Calculated properties

Ga7P4AsSb2 (Cm), neutral Ga vacancy (site 2 of 7), 28-atom cell, from the pure elements
functional: r²SCAN+SOC
remark: doubtful: it includes the strain energy of another functional's geometry
defect formation energy: 3.9 eV

orthorhombic Si1 Ti3 (Pmmn, #59)
functional: r²SCAN
plasma frequency: 2.55 eV
rms Fermi velocity: 2.53 ×10⁵ m/s
resistivity times mean free path: 20.4 ×10⁻¹⁶ Ω m²
lowest plasma frequency: 2.35 eV
highest plasma frequency: 2.78 eV
resistivity times mean free path along best axis: 17.9 ×10⁻¹⁶ Ω m²

double perovskite Sr2NiTeO6 (C2/m), neutral O vacancy, site 4i at 0.26 0 0.2, O-rich
functional: r²SCAN+U
change of net moment: 0.0 μB

monoclinic Br4 Cl2 Hf1 Rb2 (C2/m, #12)
functional: r²SCAN+rVV10
mean Bader charge (Rb): 0.87 e
mean Bader charge (Hf): 2.38 e
mean Bader charge (Br): -0.68 e
mean Bader charge (Cl): -0.71 e